## BiGeSe4 [P3]
r²SCAN+rVV10 results
cell volume (Z = 12): 1906 Å³

## Er2Zn(SeO4)2(TeO3)2 [P-1]
r²SCAN+U results
cell volume (21 atoms): 292.5 Å³

## SrPb3S4 [R-3m]
SevenNet-0 (machine-learned potential) results
cell volume (hexagonal axes, Z = 3): 657.1 Å³

## RuNiSi2 [P21]
SevenNet-l3i5 (machine-learned potential) results
cell volume (8 atoms): 98.84 Å³

## NdCoB4 [Pbam]
PBE results
cell volume: 243.6 Å³
number of formula units Z: 4

## RuSi3As3 [Cm]
r2SCAN results
cell volume (14 atoms): 259.0 Å³

## Sc2CS [P63/mmc]
SevenNet-l3i5 (machine-learned potential) results
cell volume: 124.0 Å³
number of formula units Z: 2

## SO3 [P21/c]
r²SCAN+D3(BJ) results
cell volume (16 atoms): 202.1 Å³

## Li6Pb2O5 [C2/m]
r2SCAN results
cell volume (26 atoms): 327.6 Å³
volume per atom: 12.60 Å³

## Al3N2P [P3m1]
r2SCAN results
cell volume: 159.1 Å³
number of formula units Z: 2

## BaNi3Li2 [P6/mmm]
TM results
cell volume (Z = 1): 90.90 Å³

## Ag2CuO2 [Immm]
r2SCAN results
cell volume: 128.8 Å³
number of atoms in the cell: 10
volume per atom: 12.88 Å³

## D019 MoIr3
r2SCAN results
cell volume: 115.0 Å³
number of atoms in the cell: 8

## RaCoP2O7 [P-1]
r²SCAN+U results
cell volume: 301.8 Å³
number of formula units Z: 2

## scheelite-type SrCrO4
r2SCAN results
cell volume: 331.9 Å³
number of formula units Z: 4
volume per atom: 13.83 Å³

## Li2VF6 [P42/mnm]
r²SCAN+U results
cell volume: 185.9 Å³
number of atoms in the cell: 18

## Sn2PtSe6 [C2/m]
r²SCAN+rVV10 results
cell volume (18 atoms): 446.4 Å³
volume per atom: 24.80 Å³

## BiInSnBr6 [P-31c]
r²SCAN+rVV10 results
cell volume: 662.2 Å³
number of atoms in the cell: 18

## Mo4Se5Te3 [P3m1]
rVV10 results
cell volume: 278.3 Å³
number of formula units Z: 1
volume per atom: 23.19 Å³

## LiAl3In2S4Se4 [P-4]
PBEsol results
cell volume (Z = 1): 332.9 Å³
volume per atom: 23.78 Å³

## Ta4Cr [R-3m]
PBEsol results
cell volume (hexagonal axes): 245.8 Å³
number of atoms in the cell: 15

## Ti3MoRu2 [P4/mmm]
SevenNet-0 (machine-learned potential) results
cell volume (6 atoms): 90.49 Å³
volume per atom: 15.08 Å³

## LaCoNb2O7Br [P4/mmm]
PBEsol results
cell volume (12 atoms): 175.2 Å³
volume per atom: 14.60 Å³

## Ta2Cr2C3 [R-3m]
r2SCAN results
cell volume (hexagonal axes): 235.2 Å³
number of formula units Z: 3

## CsBiUO6 [Imma]
HSE06 results
cell volume: 663.5 Å³
number of formula units Z: 4
volume per atom: 18.43 Å³

## WO3 [Pmn21]
r2SCAN results
cell volume: 363.4 Å³
number of atoms in the cell: 24
volume per atom: 15.14 Å³

## AgPd2Sn [R3m]
SevenNet-l3i5 (machine-learned potential) results
cell volume (hexagonal axes, 24 atoms): 417.0 Å³
volume per atom: 17.37 Å³

## Zr4TiC4 [I4/m]
PET-OMat-S (machine-learned potential) results
cell volume: 251.0 Å³
number of formula units Z: 2

## Ca7Mg2Te4Se5 [P-3m1]
r2SCAN results
cell volume: 494.5 Å³
number of formula units Z: 1

## Zn2PdIrS5 [Pm]
r²SCAN+rVV10 results
cell volume (Z = 8): 1319 Å³

## HgSiCl6 [R-3]
PBEsol results
cell volume (hexagonal axes): 531.8 Å³
number of formula units Z: 3

## ScCl [R-3m]
rev-vdW-DF2 results
cell volume (hexagonal axes, 12 atoms): 274.8 Å³